DFT results

BaMg₂H₆ (P4/mmm) / DFT (r2SCAN) / nearest-neighbour bond length d(Mg–H): 1.80 Å / nearest-neighbour bond length d(Ba–H): 2.69 Å
interface between Cr(110) and MgWO₄(−111) / r2SCAN+rVV10 (remark: this method failed a lab check: a work of adhesion's change between two substrates) / ideal work of separation: 1.73 J/m² / work of adhesion (capped at twice the metal surface energy): 1.73 J/m² / θc: 117 degrees
SrZrPd₂ (P4/mmm) / PET-OMat-S (machine-learned potential) / formation energy per atom: -0.61 eV/atom
Cu2GaBS4 (I-4), at 300 K / DFT (r2SCAN) / lattice thermal conductivity κL of an individual 100 nm crystallite along the a axis: 3.4 W m-1 K-1 / phonon thermal conductivity in the b direction inside one 100 nm grain: 3.4 W m-1 K-1 / c-axis lattice thermal conductivity of a single 100 nm grain: 3.2 W m-1 K-1
HfMnAu4 (C2/m) / DFT (r2SCAN) / elastic constant C11: 248 GPa / elastic constant C12: 121 GPa / elastic constant C13: 107 GPa / elastic constant C22: 173 GPa / elastic constant C23: 134 GPa / elastic constant C33: 181 GPa
Sr₂Pd₂Pt (C2/c) / DFT (r2SCAN) / ħω_p: 2.43 eV / square root of the mean-square Fermi velocity: 4.03 ×10⁵ m/s / ρλ: 37.5 ×10⁻¹⁶ Ω m² / plasma frequency along the direction where it is lowest: 2.01 eV / largest principal plasma frequency: 3.01 eV / product of bulk resistivity and mean free path (ρ0λ) along the optimal axis: 23.5 ×10⁻¹⁶ Ω m²
AlNb₄Te₄Se₄ (F-43m) / r2SCAN+rVV10 / elastic constant C11: 90.5 GPa / elastic constant C12: 45.6 GPa / elastic constant C44: 23.7 GPa
Ho₂Cu₂In (P4/mbm), (100)-oriented surface, terminated by Ho over Cu / DFT (r2SCAN) / workfunction: 3.20 eV
GdNiAl₂ (Cmcm), (001)-oriented surface, terminated by Al over GdNi / DFT (r2SCAN) / workfunction: 4.05 eV
chalcopyrite zinc silicon phosphide (I-42d) / r2SCANh / volume per atom: 18.9 Å³ per atom
Zr₂GaGe₃ (Amm2) / DFT (r2SCAN) / electron–phonon coupling constant λ: 0.27 / percentage of the electron-phonon coupling constant λ from the three lowest branches: 20 % / superconducting critical temperature Tc: 0.00 K / superconducting Tc from anisotropic theory: 0.00 K / Sommerfeld constant γ including the electron-phonon factor (1 + λ): 4.6 mJ/(K² mol of formula units) / DOS at EF summed over both spin channels: 0.26 per eV per atom
Cs₃MnH₅ (I4/mcm) / DFT (r2SCAN) / rate of change of the band gap with pressure: -154 meV/GPa / calculated volumetric deformation potential of the energy gap: 1.91 eV / calculated dE_g^dir/d ln V: 2.16 eV / d ln μ/d ln V of the magnetic moment μ: 0.06 / bulk modulus under hydrostatic loading: 12.4 GPa
Nb₂SnSiAs₂ (P-4m2), 1 + 1 superlattice / DFT (r2SCAN) / volume per atom: 18.0 Å³ per atom
Sc₂CuAuC (P4/mmm) / DFT (r2SCAN) / calculated band gap including spin-orbit coupling: 0.00 eV
Hf5Zr2N2 (C2/m) / DFT (r2SCAN) / ħω_p: 2.52 eV / square root of the mean-square Fermi velocity: 2.24 ×10⁵ m/s / ρλ: 19.7 ×10⁻¹⁶ Ω m² / plasma frequency along the direction where it is lowest: 2.22 eV / largest principal plasma frequency: 2.78 eV / product of bulk resistivity and mean free path (ρ0λ) along the optimal axis: 16.4 ×10⁻¹⁶ Ω m²
Ba₂YFe₃O₈ (P4/mmm), (101)-oriented surface, terminated by O over BaFe, from the bulk band edges / r2SCAN+U / surface ionization potential (IP): 3.88 eV